Fe2(C2O4)(HPO4)2·4H2O (space group P21/c, #14) | r2SCAN+U+rVV10 | magnetic moment: 0.00 μB/formula unit